Calculated properties

DyRu₂SiC in Cmcm by DFT-r2SCAN → energy above hull 0.0 meV/atom, states at Fermi level 0.45 per eV per atom, unenhanced Sommerfeld coefficient 5.25 mJ/(mol K²), density 9.03 g/cm³
LaMg₅Ni₂ in Immm by DFT-r2SCAN → energy above hull 39 meV/atom, cohesive energy 2.84 eV/atom, states at Fermi level 0.63 per eV per atom, unenhanced Sommerfeld coefficient 11.84 mJ/(mol K²), density 3.79 g/cm³
ScPtCuAl in F4̄3m by DFT-r2SCAN → energy above hull 70 meV/atom, cohesive energy 5.15 eV/atom, states at Fermi level 0.43 per eV per atom, unenhanced Sommerfeld coefficient 4.04 mJ/(mol K²), density 8.93 g/cm³, formation energy with spin-orbit coupling -0.846 eV/atom
CaMnNiAs₂ in I4̄m2 by DFT-r2SCAN → energy above hull 100 meV/atom, cohesive energy 3.86 eV/atom, states at Fermi level 0.53 per eV per atom, unenhanced Sommerfeld coefficient 6.20 mJ/(mol K²), density 5.58 g/cm³
Pu3As2O2 in C2/m by DFT-r2SCAN → energy above hull 1 meV/atom, cohesive energy 5.37 eV/atom, states at Fermi level 0.75 per eV per atom, unenhanced Sommerfeld coefficient 12.39 mJ/(mol K²), density 10.73 g/cm³, formation energy with spin-orbit coupling -2.347 eV/atom
Ti₂VAl₃ in Cmmm by DFT-r2SCAN → energy above hull 7 meV/atom, cohesive energy 4.55 eV/atom, states at Fermi level 0.47 per eV per atom, unenhanced Sommerfeld coefficient 6.60 mJ/(mol K²), density 4.03 g/cm³
TaTe₂ in R3̄m by r²SCAN+rVV10 → energy above hull 41 meV/atom, cohesive energy 4.84 eV/atom, states at Fermi level 0.63 per eV per atom, unenhanced Sommerfeld coefficient 4.47 mJ/(mol K²), density 8.75 g/cm³, formation energy with spin-orbit coupling -0.381 eV/atom [experimental value: density = 9.4 g/cm³ (rhombohedral)]
CaMg₃Pd in Cmmm by DFT-r2SCAN → energy above hull 9 meV/atom, cohesive energy 2.65 eV/atom, states at Fermi level 0.51 per eV per atom, unenhanced Sommerfeld coefficient 6.00 mJ/(mol K²), density 3.13 g/cm³